First-principles data

NdNbO<sub>4</sub> (110) covered by MgV<sub>2</sub>O<sub>6</sub> (001) by r²SCAN+rVV10 with HSE06 band edges (remark: 4f levels left out) → valence offset (film less substrate) -0.24 eV, conduction offset (film less substrate) -1.44 eV
SrAu<sub>2</sub>O<sub>4</sub> (100) covered by RuAs<sub>2</sub> (010) by r²SCAN+rVV10 with HSE06 band edges → valence offset (film less substrate) 1.20 eV, conduction offset (film less substrate) -0.93 eV
ZnGeP<sub>2</sub> (110) covered by cubic ZnS (110) by HSE06 (remark: not checked against measurements) → valence offset (film less substrate) -1.26 eV, conduction offset (film less substrate) 0.28 eV
MgSe<sub>2</sub> (100) covered by BiOBr (001) by r²SCAN+rVV10 with HSE06 band edges → valence offset (film less substrate) -2.04 eV, conduction offset (film less substrate) -1.91 eV
P63/mmc BN(0001) on C2/c CaGa4O7(20-1) by r²SCAN+rVV10 with HSE06 band edges → valence offset (film less substrate) 0.16 eV, conduction offset (film less substrate) 1.20 eV
ZnCN<sub>2</sub> (110) covered by CaMg<sub>2</sub>N<sub>2</sub> (10-11) by r²SCAN+rVV10 with HSE06 band edges → valence offset (film less substrate) 1.67 eV, conduction offset (film less substrate) 0.06 eV
P3221 SiO2(01-11) on F-43m AlSb(110) by r²SCAN+rVV10 with HSE06 band edges → valence offset (film less substrate) -3.87 eV, conduction offset (film less substrate) 2.44 eV
CdZnTe<sub>2</sub> (100) [zincblende (110)] covered by Sb<sub>2</sub>S<sub>3</sub> (100) by r²SCAN+rVV10 with HSE06 band edges → valence offset (film less substrate) -0.68 eV, conduction offset (film less substrate) -0.43 eV
Si (100) covered by KLaTe<sub>2</sub> (11-20) by r²SCAN+rVV10 with HSE06 band edges → valence offset (film less substrate) -1.19 eV, conduction offset (film less substrate) -0.347 eV
cubic CdSe (110) covered by PdSe<sub>2</sub> (001) by r²SCAN+rVV10 with HSE06 band edges → valence offset (film less substrate) 0.906 eV
BeO (11-20) covered by cubic GaN (110) by r²SCAN+rVV10 with HSE06 band edges → valence offset (film less substrate) 1.95 eV, conduction offset (film less substrate) -4.64 eV
CoCr<sub>2</sub>O<sub>4</sub> (100) covered by CrN (100) by r²SCAN+rVV10 with HSE06 band edges → valence offset (film less substrate) 0.972 eV, conduction offset (film less substrate) -1.26 eV
CuCrO<sub>2</sub> (11-20) covered by SiS<sub>2</sub> (110) by r²SCAN+rVV10 with HSE06 band edges → valence offset (film less substrate) -1.91 eV, conduction offset (film less substrate) -1.29 eV
InGaP<sub>2</sub> (001) [zincblende (100)] covered by BaCu<sub>2</sub>O<sub>2</sub> (001) by r²SCAN+rVV10 with HSE06 band edges → valence offset (film less substrate) -1.15 eV, conduction offset (film less substrate) -0.351 eV
Pmc21 AlInN2(100) [wurtzite (11-20)] on Imma MgB7(001) by r²SCAN+rVV10 with HSE06 band edges → valence offset (film less substrate) -0.943 eV, conduction offset (film less substrate) -0.581 eV
Ca<sub>3</sub>Ti<sub>2</sub>O<sub>7</sub> (100) covered by tetragonal ZrO<sub>2</sub> (100) by r²SCAN+rVV10 with HSE06 band edges → valence offset (film less substrate) 0.30 eV, conduction offset (film less substrate) 1.96 eV
LiNbO<sub>2</sub> (0001) covered by Na<sub>2</sub>PtO<sub>2</sub> (001) by r²SCAN+rVV10 with HSE06 band edges → valence offset (film less substrate) -1.36 eV, conduction offset (film less substrate) -0.53 eV
InP (110) covered by Sc<sub>2</sub>S<sub>3</sub> (001) by r²SCAN+rVV10 with HSE06 band edges → valence offset (film less substrate) -0.65 eV, conduction offset (film less substrate) -0.10 eV
Ba<sub>3</sub>In<sub>2</sub>O<sub>6</sub> (001) covered by CsF (100) by r²SCAN+rVV10 with HSE06 band edges → valence offset (film less substrate) -2.77 eV, conduction offset (film less substrate) 2.46 eV
AlAs (110) covered by MgBr<sub>2</sub> (0001) by r²SCAN+rVV10 with HSE06 band edges → valence offset (film less substrate) -2.16 eV, conduction offset (film less substrate) 1.32 eV
La<sub>2</sub>O<sub>2</sub>Se (01-11) covered by SrSe (100) by r²SCAN+rVV10 with HSE06 band edges → valence offset (film less substrate) -0.0429 eV, conduction offset (film less substrate) -0.364 eV
AlP (110) covered by Ge (110) by r²SCAN+rVV10 with dielectric-dependent hybrid r²SCAN band edges → valence offset (film less substrate) 2.01 eV
Fm-3m RbBr(110) on I4/mmm Rb2HgO2(001) by r²SCAN+rVV10 with HSE06 band edges → valence offset (film less substrate) -1.66 eV, conduction offset (film less substrate) 0.308 eV
F-43m GaP(110) on I-42d ZnGeAs2(110) by HSE06 (remark: not checked against measurements) → valence offset (film less substrate) -0.61 eV, conduction offset (film less substrate) 0.56 eV
Pnma SrY2O4(100) on P42/mnm MgF2(110) by r²SCAN+rVV10 with HSE06 band edges → valence offset (film less substrate) 4.90 eV, conduction offset (film less substrate) 0.57 eV
NaCl (100) covered by tetragonal ZrO<sub>2</sub> (001) by r²SCAN+rVV10 with HSE06 band edges → valence offset (film less substrate) -1.04 eV, conduction offset (film less substrate) -2.03 eV
rhombohedral LaAlO₃(0001)/hexagonal BaNiO₃(101̄0) by r²SCAN+rVV10 with HSE06 band edges → valence offset (film less substrate) -0.37 eV, conduction offset (film less substrate) 1.68 eV
tetragonal Cu₂ZnGeS₄(001)/orthorhombic AlGaN₂(100) [wurtzite (11-20)] by r²SCAN+rVV10 with HSE06 band edges → valence offset (film less substrate) 0.77 eV, conduction offset (film less substrate) -1.96 eV
Sr<sub>3</sub>P<sub>4</sub> (010) covered by CaI<sub>2</sub> (0001) by r²SCAN+rVV10 with HSE06 band edges → valence offset (film less substrate) -3.09 eV, conduction offset (film less substrate) -0.308 eV
CdF<sub>2</sub> (110) covered by Cu<sub>2</sub>CdSnS<sub>4</sub> (001) by r²SCAN+rVV10 with HSE06 band edges → valence offset (film less substrate) 3.54 eV, conduction offset (film less substrate) -0.610 eV
Ibam Ba2ZnAs2(010) on Pm-3m Ca3SnO(100) by r²SCAN+rVV10 with HSE06 band edges → valence offset (film less substrate) -1.56 eV, conduction offset (film less substrate) -0.684 eV
BaSiO<sub>3</sub> (001) covered by Sn<sub>2</sub>S<sub>3</sub> (001) by r²SCAN+rVV10 with HSE06 band edges → valence offset (film less substrate) 2.26 eV, conduction offset (film less substrate) -2.97 eV